We ran GGA-PBEsol on Mg3Nb2O8 (space group R-3m, #166) and found that its unit-cell volume (hexagonal axes, 39 atoms) is 465.7 Å³. We ran r²SCAN on NaNiPu2S4 (space group Cmcm, #63) and found that its unit-cell volume (32 atoms) is 715.2 Å³.